Computed values

Compound; Space group; Theory; Remark; θCW [K]
monoclinic Nb₂Mn₃Ru intermetallic; #12; DFT (r2SCAN); With all its spins parallel, the crystal lies 78 meV per spin above this order in r2SCAN, which is far less than in the model. So its spins don't follow the model, and none of these values can be relied on; -1020